PET-OMat-S (machine-learned potential) predicts that rhombohedral Ta$_3$W$_2$ (space group R-3m) has a cell volume (hexagonal axes) of 259.9 Å³ and a number of atoms in the cell of 15.
DFT (r2SCAN) predicts that orthorhombic La$_4$Mn$_3$O$_{12}$ (space group Cmce) has a conventional cell volume (76 atoms) of 911.2 Å³.